We ran r2SCAN+U on V2O3(OH) (Pm) and found that its effective DOS N_v (T = 300 K) is 3.4e+20 cm^-3, its energy offset ΔE to the next same-spin valence band is 0.23 eV and its energy separation between the spin-up and spin-down valence-band maxima is 2.00 eV. We ran r2SCAN on Cs4CaPu3O12 (Im-3m) and found that its effective DOS N_v (T = 300 K) is 3.5e+19 cm^-3, its energy offset ΔE to the next same-spin valence band is 0.26 eV and its energy separation between the spin-up and spin-down valence-band maxima is 1.07 eV. We ran r2SCAN on TlCrS2 (R3m) and found that its effective DOS N_v (T = 300 K) is 1.2e+19 cm^-3, its energy offset ΔE to the next same-spin valence band is 0.70 eV and its energy separation between the spin-up and spin-down valence-band maxima is 0.08 eV. We ran r2SCAN on LiCuUS3 (Cmcm) and found that its effective DOS N_v (T = 300 K) is 4.4e+20 cm^-3, its energy offset ΔE to the next same-spin valence band is 0.00 eV and its energy separation between the spin-up and spin-down valence-band maxima is 0.74 eV. We ran r2SCAN on AgTi4(PO4)6 (P-1) and found that its effective DOS N_v (T = 300 K) is 1.7e+20 cm^-3, its energy offset ΔE to the next same-spin valence band is 0.05 eV and its energy separation between the spin-up and spin-down valence-band maxima is 0.07 eV. When EuInF6 (Fm-3m) is calculated with r2SCAN, the effective DOS N_v (T = 300 K) is 1.4e+21 cm^-3, the energy offset ΔE to the next same-spin valence band is 0.00 eV and the energy separation between the spin-up and spin-down valence-band maxima is 1.67 eV. When PtAuF6 (C2/c) is calculated with r2SCAN, the effective DOS N_v (T = 300 K) is 2.2e+20 cm^-3, the energy offset ΔE to the next same-spin valence band is 0.16 eV and the energy separation between the spin-up and spin-down valence-band maxima is 0.22 eV. When BaAg4Cu3F12 (Im-3) is calculated with r2SCAN, the effective DOS N_v (T = 300 K) is 2.2e+20 cm^-3, the energy offset ΔE to the next same-spin valence band is 0.00 eV and the energy separation between the spin-up and spin-down valence-band maxima is 0.09 eV. When Tl2CuPa2S6 (C2/m) is calculated with r2SCAN+rVV10, the effective DOS N_v (T = 300 K) is 8.7e+20 cm^-3, the energy offset ΔE to the next same-spin valence band is 1.04 eV and the energy separation between the spin-up and spin-down valence-band maxima is 1.10 eV. We ran r2SCAN+rVV10 on Rb3Ce2CrS6 (C2/m) and found that its effective DOS N_v (T = 300 K) is 1.2e+21 cm^-3, its energy offset ΔE to the next same-spin valence band is 0.00 eV and its energy separation between the spin-up and spin-down valence-band maxima is 2.02 eV. We ran r2SCAN+U on ScTaVO6 (P4_2nm) and found that its effective DOS N_v (T = 300 K) is 8e+20 cm^-3, its energy offset ΔE to the next same-spin valence band is 0.00 eV and its energy separation between the spin-up and spin-down valence-band maxima is 0.65 eV. When In2VBr4 (Pbam) is calculated with r2SCAN+U+rVV10, the effective DOS N_v (T = 300 K) is 7.1e+18 cm^-3, the energy offset ΔE to the next same-spin valence band is 0.06 eV and the energy separation between the spin-up and spin-down valence-band maxima is 0.60 eV. When Cs3MoBr7 (Cm) is calculated with r2SCAN+U+rVV10, the effective DOS N_v (T = 300 K) is 7.7e+19 cm^-3, the energy offset ΔE to the next same-spin valence band is 0.13 eV and the energy separation between the spin-up and spin-down valence-band maxima is 0.25 eV. We ran r2SCAN+rVV10 on C14H16CuN8O10 (P-1) and found that its effective DOS N_v (T = 300 K) is 2.4e+20 cm^-3, its energy offset ΔE to the next same-spin valence band is 0.85 eV and its energy separation between the spin-up and spin-down valence-band maxima is 0.19 eV. When Rb2VIBr5 (Imm2) is calculated with r2SCAN+U+rVV10, the effective DOS N_v (T = 300 K) is 4.7e+19 cm^-3, the energy offset ΔE to the next same-spin valence band is 0.00 eV and the energy separation between the spin-up and spin-down valence-band maxima is 0.02 eV. When BaHgNpBr6 (P312) is calculated with r2SCAN+rVV10, the effective DOS N_v (T = 300 K) is 2.1e+19 cm^-3, the energy offset ΔE to the next same-spin valence band is 1.03 eV and the energy separation between the spin-up and spin-down valence-band maxima is 0.09 eV. When LiCdWF8 (I-4) is calculated with r2SCAN+U, the effective DOS N_v (T = 300 K) is 5.9e+20 cm^-3, the energy offset ΔE to the next same-spin valence band is 2.28 eV and the energy separation between the spin-up and spin-down valence-band maxima is 2.36 eV. When NaEuTiNbO6F (Imma) is calculated with r2SCAN, the effective DOS N_v (T = 300 K) is 1e+20 cm^-3, the energy offset ΔE to the next same-spin valence band is 0.00 eV and the energy separation between the spin-up and spin-down valence-band maxima is 0.05 eV. We ran r2SCAN+U on CrV5O12 (C2) and found that its effective DOS N_v (T = 300 K) is 1e+21 cm^-3, its energy offset ΔE to the next same-spin valence band is 0.01 eV and its energy separation between the spin-up and spin-down valence-band maxima is 1.99 eV. We ran r2SCAN+rVV10 on C26H22CuN4O10 (P-1) and found that its effective DOS N_v (T = 300 K) is 4.5e+20 cm^-3, its energy offset ΔE to the next same-spin valence band is 1.09 eV and its energy separation between the spin-up and spin-down valence-band maxima is 0.28 eV. We ran r2SCAN+U on MnAl2Sb2(PO4)6 (R-3) and found that its effective DOS N_v (T = 300 K) is 4.9e+20 cm^-3, its energy offset ΔE to the next same-spin valence band is 0.00 eV and its energy separation between the spin-up and spin-down valence-band maxima is 0.32 eV. We ran r2SCAN+rVV10 on C4H16Cl2CuN4O8 (P-1) and found that its effective DOS N_v (T = 300 K) is 8.1e+20 cm^-3, its energy offset ΔE to the next same-spin valence band is 1.21 eV and its energy separation between the spin-up and spin-down valence-band maxima is 0.73 eV. We ran r2SCAN+U on Ba3Fe2RhO9 (P6_3mc) and found that its effective DOS N_v (T = 300 K) is 2.9e+20 cm^-3, its energy offset ΔE to the next same-spin valence band is 0.00 eV and its energy separation between the spin-up and spin-down valence-band maxima is 0.37 eV. When TlAgIrF6 (C2) is calculated with r2SCAN, the effective DOS N_v (T = 300 K) is 3.2e+20 cm^-3, the energy offset ΔE to the next same-spin valence band is 0.04 eV and the energy separation between the spin-up and spin-down valence-band maxima is 0.18 eV.